Simulation summary

Within HSE06 hybrid DFT, InLiO₆Si₂ clinopyroxene is found to have a unit cell volume of 452.8 Å³ and a number of atoms in the cell of 40.
Within r2SCAN+D4, Sb2O2S in Pmmn is found to have a unit cell volume of 231.4 Å³ and a number of atoms in the cell of 10.
CdHgMg₂Te₆Zn₂ in No. 3 was studied in r2SCAN meta-GGA, where its conventional cell volume equals 349.5 Å³ and its number of atoms in the cell equals 12.
Within r2SCAN-L, H₅KRb₄ in No. 166 is found to have a volume of the unit cell (hexagonal axes) of 761.1 Å³ and a number of atoms in the cell of 30.
GaN₂Sc in No. 156 was studied in r2SCAN meta-GGA, where its cell volume equals 51.88 Å³, its number of formula units Z equals 1 and its volume per atom equals 12.97 Å³.
zirconium oxide in No. 152 was studied in DFT (PBEsol), where its unit cell volume equals 226.2 Å³ and its number of formula units Z equals 3.
InS₄Sn₂ in No. 65 was studied in r2SCAN+rVV10, where its volume of the conventional unit cell equals 333.8 Å³ and its number of atoms in the cell equals 14.
Within SevenNet-0 (machine-learned potential), strontium aluminate in No. 40 is found to have a cell volume V of 398.5 Å³ and a number of atoms in the cell of 28.
Within DFT (PBEsol), Al₃GaN₄ in No. 221 is found to have a volume of the conventional unit cell (8 atoms) of 68.81 Å³.
Within MACE-MPA-0 (machine-learned potential), IrPtGeSi in P21/m is found to have a volume of the unit cell (Z = 2) of 124.7 Å³.
Co₃Sc₂Si₄ in No. 64 was studied in r2SCAN meta-GGA, where its unit-cell volume (Z = 4) equals 474.5 Å³.
CdSeTeZn in No. 25 was studied in DFT (PBE), where its cell volume V equals 118.3 Å³ and its number of formula units Z equals 1.
NiRh3Zn4 in P4/mmm was studied in r2SCAN meta-GGA, where its unit cell volume (8 atoms) equals 103.4 Å³.
Within HSE06 hybrid DFT, InNb₂O₈Sb in No. 5 is found to have a cell volume of 290.2 Å³ and a number of formula units Z of 2.
Within HSE06 hybrid DFT, Cd₃SeSn₂Te₄ in No. 107 is found to have a volume of the conventional unit cell (20 atoms) of 573.9 Å³.
Within r2SCAN+rVV10, copper(II) molybdate in No. 63 is found to have a unit cell volume (24 atoms) of 299.9 Å³ and a volume per atom of 12.50 Å³.